Simulation summary

| formula | space group | case | method | remark | result |
|---|---|---|---|---|---|
| Ag2BeSnS4 | I-4 | carriers: electrons | full matrix elements in PBEsol, on HSE06's bands | - | electron mobility μe (full matrix elements) 380 cm2/V·s |
| monoclinic KTlW2O8 | C2/c | - | r2SCAN meta-GGA | - | K 3p electron count per atom (filled states) 6.0; occupied K 3p band center relative to the valence band maximum -11.00 eV; Tl 6s electron count per atom (filled states) 0.7; occupied Tl 6s band center relative to the valence band maximum -5.58 eV; Tl 6p electron count per atom (filled states) 0.7; occupied Tl 6p band center relative to the valence band maximum -3.59 eV |
| tetragonal Sc3WRu4 | P4/mmm | - | HSE06 hybrid DFT | - | density of states N(E) averaged over approximately EF ± 0.2 eV 0.309 states/eV per atom; Voigt–Reuss–Hill shear modulus 93.05 GPa; aggregate Young's modulus Y (VRH) 237.5 GPa; single-crystal elastic constant C11 330.0 GPa; single-crystal elastic constant C12 114.1 GPa; single-crystal elastic constant C13 96.08 GPa |
| tetragonal RuIn3(101)/tetragonal SnO2(110) heterointerface | - | - | r²SCAN+rVV10 with HSE06 band edges | - | VBM of the film relative to the substrate 2.76 eV; CBM of the film relative to the substrate 0.46 eV |
| Sc2ZrO5 | Cc | - | r2SCAN meta-GGA | - | mean atomic volume 12 Å3/atom |
| CaFeTi2O6 | P42/nmc | - | r²SCAN+U | has imaginary modes; without LO-TO splitting | highest Γ-point phonon frequency 777 cm⁻¹ |
| monoclinic Zn3SeS2 | Cc | temperature: 300 K | r2SCAN meta-GGA | - | third- to second-order force ratio F3/F2 in percent at classical thermal displacements 21; percent of heat-carrying phonon scattering due to four-phonon processes 14 |
| monoclinic Rb2LaYTe4 | P2/m | - | TASK | - | direction-averaged hole mass mh (harmonic mean) 0.525 m0 |
| orthorhombic palladium phosphide sulfide | Pbcn | sheet, 1 monolayer | rVV10 | - | energy of cleavage 0.5 J/m² |
| orthorhombic SrAl2Te2Se2 | Cccm | temperature: 600 K | r²SCAN+rVV10 | - | lattice thermal conductivity κL in the a direction 0.98 W/(m K); b-direction phonon thermal conductivity kph 0.44 W/(m K); lattice thermal conductivity along [001] 0.44 W/(m K) |
| triclinic Na2HfSi2O7 | P-1 | Hf_Na defect, Wyck. 2i, x/a = 0.26, y/b = 0.15, z/c = 0.51 | r²SCAN with HSE06 band edges | further charges may be stable | (+2/+3) defect level above the top of the valence band 4.25 eV; (+2/+3) defect level below the bottom of the conduction band 2.23 eV; (+1/+2) defect level above the top of the valence band 4.96 eV; (+1/+2) defect level below the bottom of the conduction band 1.51 eV; (0/+1) defect level above the top of the valence band 5.50 eV; (0/+1) defect level below the bottom of the conduction band 0.97 eV |
| tetragonal ScHfCoRu | P4mm | - | r2SCAN meta-GGA | metallic, and in good metals electrons carry most of the heat | B/G 1.75; longitudinal wave speed cL 5.15 km s⁻¹; shear-wave speed cs 2.93 km s⁻¹; mean sound speed 3.26 km s⁻¹; Debye temperature 383 K; lower limit of lattice thermal conductivity 0.96 W/(m K) |
| Mg2Pd3Sn | P-3m1 | (11-20) surface, ending in Mg2Pd3Sn over Mg2Pd3Sn | r2SCAN meta-GGA | - | E_vac − EF 4.3 eV |
| cubic LiTmNiSn | F-43m | - | r2SCAN meta-GGA | - | enthalpy of formation -0.6 eV atom⁻¹ |
| tetragonal Ba2S | P4_2/mnm | - | r²SCAN+rVV10 | - | enthalpy of formation -1.5 eV atom⁻¹ |
| hexagonal Ni2Te | P6_3/mmc | - | HISS | - | density of states N(E) averaged over approximately EF ± 0.2 eV 0.542 states/eV per atom |